Simulation summary

With r²SCAN, we obtain for monoclinic Ba5MnN5 in C2/m an incompressibility of 37 GPa.
With PET-OMat-S (machine-learned potential), we obtain for tetragonal LaCoSn5 in P4/mmm an incompressibility of 63 GPa.
Calculations on tetragonal MgRu2As2 in I4/mmm with r²SCAN yield an incompressibility of 137 GPa.
With PET-MAD-S 1.6 (machine-learned potential), we obtain for orthorhombic Ti2CSi in Imm2 an incompressibility of 181 GPa.
Calculations on triclinic TiNb4V in P-1 with r²SCAN yield an incompressibility of 134 GPa.
Calculations on ilmenite-type ZnTiO3 in R-3 with r²SCAN yield an incompressibility of 194 GPa.
With SevenNet-l3i5 (machine-learned potential), we obtain for trigonal Co6NiGe2Si2 in P3m1 an incompressibility of 171 GPa.
Calculations on cubic Mg3HgTe4 in P-43m with r²SCAN+rVV10 yield an incompressibility of 40 GPa.
Calculations on tetragonal FePtAl2 in P4/mmm with r²SCAN yield an incompressibility of 173 GPa.
With r²SCAN, we obtain for Sr2Pt4Al3Ge in P-4m2 an incompressibility of 107 GPa.
Calculations on rhombohedral Ta2V3Fe in R-3m with HSE yield an incompressibility of 241 GPa.
Calculations on Re3Fe in Pm-3m with r²SCAN yield an incompressibility of 329 GPa.